First-principles data

| compound | symmetry | theory | result |
|---|---|---|---|
| monoclinic Fe2 Lu1 O4 | C2/m | HSE06 | sizes of the largest moments within atomic spheres (Fe) 3.69 μB; sizes of the largest moments within atomic spheres (O) 0.14 μB |
| orthorhombic N1 O7 Te2 | Pnma | HSE06 | sizes of the largest moments within atomic spheres (O) 0.22 μB |
| monoclinic Bi5 O12 Zr2 | C2/m | HSE06 | sizes of the largest moments within atomic spheres (O) 0.16 μB; sizes of the largest moments within atomic spheres (Bi) 0.12 μB |
| triclinic C12H19CuN5O2S | P-1 | HSE06 | sizes of the largest moments within atomic spheres (Cu) 0.65 μB |
| orthorhombic Fe1 O4 Si1 Zn1 | Cmcm | HSE06 | sizes of the largest moments within atomic spheres (Fe) 3.47 μB |
| Cs3Te2OF10 | I4/mmm | HSE06 | sizes of the largest moments within atomic spheres (O) 0.21 μB |
| monoclinic CsO2 (cesium superoxide) | C2/m | HSE06 | sizes of the largest moments within atomic spheres (O) 0.31 μB |
| CoAuTe2 | R-3m | HSE06 | sizes of the largest moments within atomic spheres (Co) 0.20 μB |
| Mg14NiCrO16 | Pmmm | HSE06 | sizes of the largest moments within atomic spheres (Cr) 3.13 μB; sizes of the largest moments within atomic spheres (Ni) 1.64 μB |
| tetragonal Fe1 Ge2 O4 | P4122 | HSE06 | sizes of the largest moments within atomic spheres (Fe) 3.43 μB |
| ScWMoO6 | P-31c | HSE06 | sizes of the largest moments within atomic spheres (Mo) 1.75 μB |
| trigonal Ba1 O6 Pd1 Pt1 | P312 | HSE06 | sizes of the largest moments within atomic spheres (Pt) 0.52 μB; sizes of the largest moments within atomic spheres (O) 0.19 μB |
| CaCo(SeO4)2 | R-3 | HSE06 | sizes of the largest moments within atomic spheres (Co) 2.66 μB |
| triclinic Fe1 O6 Sn2 Zn1 | P1 | HSE06 | sizes of the largest moments within atomic spheres (Fe) 3.42 μB |
| rhombohedral B6 Co1 O12 Ra2 | R-3 | HSE06 | sizes of the largest moments within atomic spheres (Co) 2.69 μB |
| Cs2ZnCoO4 | Fddd | HSE06 | sizes of the largest moments within atomic spheres (Co) 3.05 μB; sizes of the largest moments within atomic spheres (O) 0.38 μB |
| Ag4Br2Cl2F | C2/m | HSE06 | sizes of the largest moments within atomic spheres (Br) 0.16 μB; sizes of the largest moments within atomic spheres (Ag) 0.13 μB; sizes of the largest moments within atomic spheres (Cl) 0.10 μB |
| monoclinic Mo1 Na1 O5 P1 | C2/c | HSE06 | sizes of the largest moments within atomic spheres (Mo) 1.05 μB |
| triclinic Cl8 Cu2 Rb1 Sn1 | P-1 | HSE06 | sizes of the largest moments within atomic spheres (Cu) 0.36 μB |
| Na2Ag3Br8 | C2/m | HSE06 | sizes of the largest moments within atomic spheres (Ag) 0.28 μB; sizes of the largest moments within atomic spheres (Br) 0.24 μB |